DFT results

We ran r²SCAN+rVV10 on orthorhombic rubidium tin arsenide (RbSn3As3) (Pnma, No. 62) and found that its magnetic moment is 0.00 μB/formula unit.
We ran r2SCAN meta-GGA on tetragonal Dy-Ag-In compound DyAgIn2 (I4/mmm, No. 139) (remark: 4f moments left out) and found that its net moment is 0.00 μB/formula unit.
When tetragonal vanadium silicide (VSi2) (I4/mmm, No. 139) is calculated with r2SCAN meta-GGA, the total magnetic moment per formula unit is 0.00 μB.
When Fe2P (P-62m) is calculated with BEEF-vdW, the magnetic moment per formula unit is 3.04 μB.
When Th2Ge2NbN7 (P-421m) is calculated with HSE06 hybrid DFT, the total spin moment per formula unit is 0.00 μB.
We ran r²SCAN+rVV10 on monoclinic Sc2MgGeP4 (Pm, No. 6) and found that its total magnetic moment is 0.00 μB per formula unit.
When orthorhombic CrCoF2Cl2 (Cmmm, No. 65) is calculated with DFT-LDA (remark: another spin order may be lower), the total magnetic moment per formula unit is 0.90 μB.
We ran r²SCAN+U+rVV10 on rhombohedral manganese indium chloride (MnIn6Cl8) (R-3, No. 148) and found that its net moment is 0.00 μB/formula unit.
When hexagonal Hf-Mo-Be compound Hf2MoBe3 (P6_3/mmc, No. 194) is calculated with r2SCAN meta-GGA, the total spin moment is 0.00 μB/formula unit.
When rhombohedral Fe-Ni compound Fe3Ni (R-3m, No. 166) is calculated with r2SCAN meta-GGA, the net moment per formula unit is 9.07 μB.
We ran r2SCAN meta-GGA on tetragonal calcium rhodium germanide (CaRhGe) (P4/nmm, No. 129) and found that its total spin moment per formula unit is 0.00 μB.
We ran r²SCAN+U on triclinic Cs2Cu(SeO4)2 (P-1, No. 2) and found that its total spin moment is 0.00 μB/formula unit.
When hexagonal lutetium gold gallium oxide (LuAu3Ga2O6) (P6_3/mcm, No. 193) is calculated with r2SCAN meta-GGA, the net magnetic moment is 0.00 μB per formula unit.
When Ba8Br15 (Pm) is calculated with r²SCAN+rVV10, the net magnetisation is 1.00 μB per formula unit.
When NiOsO3(OH) (Pm) is calculated with r²SCAN+U, the magnetic moment per formula unit is 0.86 μB.
When hexagonal zinc niobium tungsten nitride (Zn18NbW17N36) (P-6m2, No. 187) is calculated with r2SCAN meta-GGA, the total magnetic moment is 0.00 μB/formula unit.
We ran r2SCAN meta-GGA on K2Cr6O13 (C2/m) (remark: another spin order may be lower) and found that its total spin moment is 11.99 μB/formula unit.
When cubic Ta-Mn-Ru-Ga compound TaMnRuGa (F-43m, No. 216) is calculated with DFT (PBEsol) (remark: other calculations of this phase find no net moment), the total magnetic moment is 0.90 μB per formula unit.
When triclinic thallium tin sulfide (Tl4Sn5S12) (P-1, No. 2) is calculated with r²SCAN+rVV10, the net magnetic moment is 0.00 μB per formula unit.
We ran r²SCAN+rVV10 on orthorhombic CsCoGaRuO6 (C222_1, No. 20) and found that its magnetic moment is 0.00 μB/formula unit.
When orthorhombic francium chromium sulfide (Fr2CrS2) (Ibam, No. 72) is calculated with r²SCAN+rVV10, the magnetic moment is 0.00 μB per formula unit.
We ran r²SCAN-L on NiZrGeAs (P4/nmm) and found that its total magnetic moment is 0.27 μB per formula unit.
We ran r2SCAN meta-GGA on Na3Zr6N8 (P-3m1) and found that its net moment m per formula unit is 0.00 Bohr magnetons.
We ran TPSS on tetragonal manganese platinum arsenide (Mn3PtAs) (P-4m2, No. 115) and found that its net magnetic moment is 0.00 μB/formula unit.